First-principles data

Mo3FeS4 (P-1) | GGA-PBEsol | cell volume V 255.7 Å³ | number of formula units Z 2 | volume per atom 15.98 Å³
PtAg2In (I-4m2) | AM05 | unit cell volume (Z = 2) 137.3 Å³
NaCuTiF6 (P312) | GGA-PBEsol | unit-cell volume 109.0 Å³ | number of atoms in the cell 9 | volume per atom 12.12 Å³
PtCuAl (F-43m) | EAM (force field) | cell volume V (12 atoms) 184.0 Å³ | volume per atom 15.33 Å³
caesium graphite (CsC8) (P6/mmm) | r²SCAN | unit cell volume 128.3 Å³ | number of formula units Z 1
LTON (LaTiO2N) (Ima2) | HSE | unit-cell volume 243.4 Å³ | number of atoms in the cell 20 | volume per atom 12.17 Å³
VMn2 (I4/mmm) | MS-B86bl | unit-cell volume (Z = 2) 67.72 Å³ | volume per atom 11.29 Å³
Ba2Bi (I4/mmm) | r²SCAN | volume of the unit cell 544.0 Å³ | number of atoms in the cell 12
TbIr2Si2 (P4/nmm) | MACE-MPA-0 (machine-learned potential) | volume of the unit cell 169.0 Å³ | number of atoms in the cell 10
BaPt4Si6P6 (R-3) | r²SCAN+rVV10 | volume of the unit cell (hexagonal axes, 102 atoms) 1703 Å³
zinc-blende gallium mononitride | r²SCAN+D4 | volume of the conventional unit cell (8 atoms) 90.16 Å³
V2W3Cr2 (R-3m) | r²SCAN | volume of the unit cell (hexagonal axes, 21 atoms) 293.6 Å³ | volume per atom 13.98 Å³
rutile SnO2 (P42/mnm) | r²SCAN | unit cell volume (6 atoms) 72.87 Å³
Pd3CuZn2 (P4/mmm) | r²SCAN-L | unit cell volume (Z = 1) 84.04 Å³ | volume per atom 14.01 Å³
ilmenite-type lithium metaniobate (R-3) | SevenNet-0 (machine-learned potential) | volume of the conventional unit cell (hexagonal axes) 350.6 Å³ | number of formula units Z 6
ZnHgSe2 (Cm) | MACE-MPA-0 (machine-learned potential) | unit cell volume 434.1 Å³ | number of atoms in the cell 16 | volume per atom 27.13 Å³